Calculated properties

Formula & Space group & Theory & Average interband ε₂ between 800 and 2500 nm \\
\hline
tetragonal Al$_3$TiSc$_4$ & #123 & r2SCAN & 25 \\
hexagonal Ta$_3$Sb$_2$S$_6$ & #193 & r2SCAN & 7.7 \\
Nb3ZnC & Cmcm & r2SCAN & 32 \\
orthorhombic Nb$_4$Ti$_2$Ge$_5$ & #72 & r2SCAN & 38 \\
tetragonal ZnHf$_4$ & #139 & r2SCAN & 36 \\
tetragonal Sn$_2$InCa$_2$ & #127 & r2SCAN & 32 \\
tetragonal Ru$_5$Hf$_4$Sc & #123 & r2SCAN & 17 \\
monoclinic RhLa$_2$Te & #11 & r2SCAN+rVV10 & 9.5 \\
hexagonal Al$_3$RuSc$_3$Ge$_2$ & #189 & r2SCAN & 20 \\
Ag2Au3In & Cmmm & r2SCAN & 25 \\
orthorhombic Au$_5$PdMg$_2$ & #55 & r2SCAN & 43 \\
tetragonal SnPd$_7$Se$_2$ & #139 & r2SCAN & 39 \\
orthorhombic Pd$_4$ScLa & #63 & r2SCAN & 31 \\
hexagonal Al$_9$Ir$_2$Ba & #191 & r2SCAN & 11 \\
Ba3Pd4Ag2 & C2/m & r2SCAN & 20 \\
orthorhombic Ga$_2$Mg$_3$Ba & #71 & r2SCAN & 23 \\
orthorhombic Zn$_5$Rh$_6$Si & #71 & r2SCAN & 17 \\
orthorhombic Ga$_4$Mg$_4$Ca$_3$ & #71 & r2SCAN & 25 \\
tetragonal Mg$_2$LaGeSi & #107 & r2SCAN & 18 \\
tetragonal RuMo$_3$V$_2$ & #141 & r2SCAN & 48 \\
monoclinic GaRu$_2$La$_6$ & #12 & r2SCAN & 41 \\
Rh5Ir4Zn & P4/mmm & r2SCAN & 82 \\
orthorhombic Ag$_2$IrLa$_3$ & #65 & r2SCAN & 31 \\